DFT results

compound & symmetry & system & functional & remark & thermoelectric power (TEP) at room temperature with doping of 1e+18 per cubic centimetre [μV/K] & thermoelectric power (TEP) at room temperature with doping of 1e+19 per cubic centimetre [μV/K] & thermoelectric power (TEP) at room temperature with doping of 1e+20 per cubic centimetre [μV/K] & thermoelectric power (TEP) at room temperature with doping of 1e+21 per cubic centimetre [μV/K] \\
\hline
Ca2MgMoN4 & Pmn21, orthorhombic & conduction electrons & r2SCAN with spin–orbit coupling & - & -645 & -447 & -250 & -79 \\
Ag2HgSnSe4 & Pmn21, orthorhombic & valence-band holes & r2SCAN with spin–orbit coupling & The undoped crystal's own electrons and holes change the coefficient by 10 μV/K or more up to 10¹⁹ per cm³ at 300 K, up to 10²⁰ at 600 K and up to 10²⁰ at 900 K, and the second set's often at heavier doping and lower temperature too. Those values, of which some even have their sign reversed, hang on the gap, and on giving electrons and holes the same relaxation time. r2SCAN usually makes a gap too narrow. HSE06 gives these bands a gap of 0.41 eV & -16 & 152 & 90 & 48 \\
half-Heusler TaRuSb & - & valence-band holes & r2SCAN with spin–orbit coupling & The undoped crystal's own electrons and holes change the coefficient by 10 μV/K or more up to 10¹⁹ per cm³ at 900 K, and the second set's often at heavier doping and lower temperature too. Those values hang on the gap, and on giving electrons and holes the same relaxation time. HSE06 gives these bands a gap of 1.27 eV & 582 & 385 & 201 & 81 \\
Ca2Pd(PO4)2 & C2/m, monoclinic & conduction electrons & HSE06 with spin–orbit coupling & - & -736 & -537 & -338 & -130 \\